First-principles data

Q: What does r2SCAN meta-GGA give for ScP2O7 in P21?
A: The C46 is -11.7 GPa.